ZnGaAlO₄ (space group Imma)
functional: r²SCAN
unit-cell volume: 276.4 Å³
number of formula units Z: 4

CrPd3 (space group I4/mmm)
functional: r²SCAN
unit-cell volume: 117.9 Å³
number of formula units Z: 2
volume per atom: 14.74 Å³

Cd₆S₂Se₃Te (space group P3m1)
functional: r2SCAN+D4
unit-cell volume: 340.5 Å³
number of atoms in the cell: 12

CuGaSTe (space group I2₁2₁2₁)
functional: r2SCAN+D3(BJ)-ATM
unit-cell volume: 359.1 Å³
number of formula units Z: 4

Ag2MgC2O6 (space group R-3)
functional: MACE-MPA-0 (machine-learned potential)
unit-cell volume (hexagonal axes, 33 atoms): 386.0 Å³

HfZrSi₂O₈ (space group P-4m2)
functional: SevenNet-0 (machine-learned potential)
unit-cell volume: 124.8 Å³
number of formula units Z: 1

Y2ZrScP2 (space group Immm)
functional: HSE
unit-cell volume (12 atoms): 249.7 Å³

CsIn₃O₅ (space group Pnma)
functional: r²SCAN
unit-cell volume (Z = 4): 564.8 Å³